Simulation summary

r²SCAN predicts that the (311) surface of YPd4Si2 (No. 136) has a surface energy γ of 1.58 J/m2.
r²SCAN predicts that the (311) surface of Ta2NbRu3 (No. 51) has a surface energy γ of 2.31 J/m2.
r²SCAN gives the (100) surface of GeO2 (No. 33) (outermost layer O, subsurface Ge, O and O) a surface energy γ of 1.24 J/m2.
r²SCAN+rVV10 predicts that the (010) surface of La3NiSi3 (No. 44) (film thickness 4.3 Å) has a surface energy γ of 1.41 J/m2.
HSE predicts that the (010) surface of CoTiRhSe4 (Cm) (5.2 Å film) (remark: doubtful: it includes the strain energy of another functional's geometry) has a surface energy γ of 0.75 J/m2.
r²SCAN+U predicts that the (001) surface of scheelite-type YCrO4 (outermost layer 2 O, subsurface YCr) has a surface energy γ of 0.80 J/m2.
r²SCAN predicts that the (10-17) surface of KLaO2 (No. 166) has a surface energy γ of 0.58 J/m2.
HSE03 gives the (100) surface of LaNi4Zn2 (No. 139) (film thickness 9.3 Å) (remark: doubtful: it includes the strain energy of another functional's geometry) a surface energy γ of 1.43 J/m2.